Compound, Space group, Theory, Result
MnTiTe4 (manganese titanium telluride), P2/m, r2SCAN+rVV10, V_zz(Mn) -1.45 ×10²¹ V/m²; asymmetry parameter η of the Mn EFG tensor 0.82; unsigned quadrupole coupling constant (QCC) of Mn 11.6 MHz; highest zero-field quadrupole resonance frequency of the Mn nuclei 3.15 MHz; V_zz(Ti) -2.17 ×10²¹ V/m²; asymmetry parameter η of the Ti EFG tensor 0.61
intermetallic Sc2Ru3Cu, R-3m, r²SCAN, V_zz(Sc) -0.99 ×10²¹ V/m²; asymmetry parameter η of the Sc EFG tensor 0.00; unsigned quadrupole coupling constant (QCC) of Sc 5.29 MHz; highest zero-field quadrupole resonance frequency of the Sc nuclei 1.13 MHz; V_zz(Ru) 3.72 ×10²¹ V/m²; asymmetry parameter η of the Ru EFG tensor 0.50
La2Ni3RuAs4 (lanthanum nickel ruthenium arsenide), P-4m2, r²SCAN, V_zz(La) 2.14 ×10²¹ V/m²; asymmetry parameter η of the La EFG tensor 0.31; unsigned quadrupole coupling constant (QCC) of La 10.7 MHz; highest zero-field quadrupole resonance frequency of the La nuclei 2.27 MHz; V_zz(Ru) -7.77 ×10²¹ V/m²; asymmetry parameter η of the Ru EFG tensor 0.00
TlSrInTe3 (thallium strontium indium telluride), Cmcm, r2SCAN+rVV10, V_zz(Tl) -5.39 ×10²¹ V/m²; asymmetry parameter η of the Tl EFG tensor 0.92; V_zz(Sr) 2.59 ×10²¹ V/m²; asymmetry parameter η of the Sr EFG tensor 0.46; unsigned quadrupole coupling constant (QCC) of Sr 19.1 MHz; highest zero-field quadrupole resonance frequency of the Sr nuclei 3.12 MHz
Ba3Tm2ReO9 (barium thulium rhenium oxide), P-3m1, r²SCAN, V_zz(Re) -20.8 ×10²¹ V/m²; asymmetry parameter η of the Re EFG tensor 0.00; unsigned quadrupole coupling constant (QCC) of Re 976 MHz; highest zero-field quadrupole resonance frequency of the Re nuclei 293 MHz
LiMg4Os2H13 (lithium magnesium osmium hydride), P6_3/mmc, r²SCAN, V_zz(Li) -0.27 ×10²¹ V/m²; asymmetry parameter η of the Li EFG tensor 0.00; unsigned quadrupole coupling constant (QCC) of Li 0.257 MHz; highest zero-field quadrupole resonance frequency of the Li nuclei 0.128 MHz
RbTlTcBr6 (rubidium thallium technetium bromide), C2/c, r2SCAN+rVV10, V_zz(Rb) -2.09 ×10²¹ V/m²; asymmetry parameter η of the Rb EFG tensor 0.70; unsigned quadrupole coupling constant (QCC) of Rb 6.76 MHz; highest zero-field quadrupole resonance frequency of the Rb nuclei 3.64 MHz; V_zz(Tl) 8.94 ×10²¹ V/m²; asymmetry parameter η of the Tl EFG tensor 0.20
CeFe(PO4)2, P-3, r2SCAN+U, V_zz(Fe) -2.61 ×10²¹ V/m²; asymmetry parameter η of the Fe EFG tensor 0.00; V_zz(P) -1.19 ×10²¹ V/m²; asymmetry parameter η of the P EFG tensor 0.01
intermetallic LaRhPtAl2, P4/nmm, r²SCAN, V_zz(La) 1.59 ×10²¹ V/m²; asymmetry parameter η of the La EFG tensor 0.00; unsigned quadrupole coupling constant (QCC) of La 7.90 MHz; highest zero-field quadrupole resonance frequency of the La nuclei 1.69 MHz; V_zz(Rh) 11.5 ×10²¹ V/m²; asymmetry parameter η of the Rh EFG tensor 0.00
intermetallic Rh2GaAl, Pmma, r²SCAN, V_zz(Ga) -0.71 ×10²¹ V/m²; asymmetry parameter η of the Ga EFG tensor 0.15; unsigned quadrupole coupling constant (QCC) of Ga 2.95 MHz; highest zero-field quadrupole resonance frequency of the Ga nuclei 1.48 MHz; V_zz(Al) 0.16 ×10²¹ V/m²; asymmetry parameter η of the Al EFG tensor 0.86
La2Te (lanthanum telluride), Cmcm, r2SCAN+rVV10, V_zz(Te) -4.34 ×10²¹ V/m²; asymmetry parameter η of the Te EFG tensor 0.30
intermetallic BaSrAg2Bi2, P-3m1, r2SCAN+rVV10, V_zz(Ba) 0.29 ×10²¹ V/m²; asymmetry parameter η of the Ba EFG tensor 0.00; unsigned quadrupole coupling constant (QCC) of Ba 1.66 MHz; highest zero-field quadrupole resonance frequency of the Ba nuclei 0.830 MHz; V_zz(Sr) 0.43 ×10²¹ V/m²; asymmetry parameter η of the Sr EFG tensor 0.00
CaSeO4, I41/amd, r²SCAN, V_zz(O) 17.4 ×10²¹ V/m²; asymmetry parameter η of the O EFG tensor 0.02; unsigned quadrupole coupling constant (QCC) of O 10.8 MHz; highest zero-field quadrupole resonance frequency of the O nuclei 3.23 MHz
intermetallic Zn2GaAl, P4/mmm, r²SCAN, V_zz(Zn) 0.82 ×10²¹ V/m²; asymmetry parameter η of the Zn EFG tensor 0.05; unsigned quadrupole coupling constant (QCC) of Zn 2.43 MHz; highest zero-field quadrupole resonance frequency of the Zn nuclei 0.729 MHz; V_zz(Ga) 2.11 ×10²¹ V/m²; asymmetry parameter η of the Ga EFG tensor 0.00
LiPb2InBr6, R3, r2SCAN+rVV10, V_zz(Li) 0.00 ×10²¹ V/m²; V_zz(In) 1.43 ×10²¹ V/m²; asymmetry parameter η of the In EFG tensor 0.00; unsigned quadrupole coupling constant (QCC) of In 26.7 MHz; highest zero-field quadrupole resonance frequency of the In nuclei 4.45 MHz
PrAg2Ge2 (praseodymium silver germanide), I4/mmm, r²SCAN, V_zz(Ag) -3.25 ×10²¹ V/m²; asymmetry parameter η of the Ag EFG tensor 0.00; V_zz(Ge) 5.27 ×10²¹ V/m²; asymmetry parameter η of the Ge EFG tensor 0.00; unsigned quadrupole coupling constant (QCC) of Ge 25.0 MHz; highest zero-field quadrupole resonance frequency of the Ge nuclei 4.16 MHz
In4SnSe4 (indium tin selenide), Pa-3, r2SCAN+rVV10, V_zz(Sn) -0.021 ×10²¹ V/m²; asymmetry parameter η of the Sn EFG tensor 0.00
intermetallic La2IrZn7, P-4m2, r²SCAN, V_zz(La) -1.27 ×10²¹ V/m²; unsigned quadrupole coupling constant (QCC) of La 6.34 MHz; highest zero-field quadrupole resonance frequency of the La nuclei 1.36 MHz
CdBiSb, P-1, r2SCAN+rVV10, V_zz(Sb) -14.0 ×10²¹ V/m²; asymmetry parameter η of the Sb EFG tensor 0.33; unsigned quadrupole coupling constant (QCC) of Sb 183 MHz; highest zero-field quadrupole resonance frequency of the Sb nuclei 53.9 MHz
intermetallic Sr2MgAu2Zn, Ibam, r²SCAN, V_zz(Sr) 1.79 ×10²¹ V/m²; asymmetry parameter η of the Sr EFG tensor 0.15; unsigned quadrupole coupling constant (QCC) of Sr 13.2 MHz; highest zero-field quadrupole resonance frequency of the Sr nuclei 2.19 MHz; V_zz(Mg) -0.35 ×10²¹ V/m²; asymmetry parameter η of the Mg EFG tensor 0.55
KBi4S6 (potassium bismuth sulfide), Cmcm, r2SCAN+rVV10, V_zz(K) 1.33 ×10²¹ V/m²; asymmetry parameter η of the K EFG tensor 0.49; unsigned quadrupole coupling constant (QCC) of K 1.94 MHz; highest zero-field quadrupole resonance frequency of the K nuclei 1.01 MHz
C9H7NS2, P2_1/c, r2SCAN+rVV10, V_zz(N) -4.88 ×10²¹ V/m²; asymmetry parameter η of the N EFG tensor 0.54; unsigned quadrupole coupling constant (QCC) of N 2.41 MHz; highest zero-field quadrupole resonance frequency of the N nuclei 2.14 MHz
Sc3PdCu2In3, P-62m, r²SCAN, V_zz(Sc) -0.30 ×10²¹ V/m²; asymmetry parameter η of the Sc EFG tensor 0.72; unsigned quadrupole coupling constant (QCC) of Sc 1.57 MHz; highest zero-field quadrupole resonance frequency of the Sc nuclei 0.318 MHz; V_zz(Pd) 6.33 ×10²¹ V/m²; asymmetry parameter η of the Pd EFG tensor 0.00
intermetallic V6MnGa, Amm2, r²SCAN, V_zz(Mn) -2.35 ×10²¹ V/m²; asymmetry parameter η of the Mn EFG tensor 0.41; unsigned quadrupole coupling constant (QCC) of Mn 18.8 MHz; highest zero-field quadrupole resonance frequency of the Mn nuclei 5.46 MHz; V_zz(Ga) 1.00 ×10²¹ V/m²; asymmetry parameter η of the Ga EFG tensor 0.23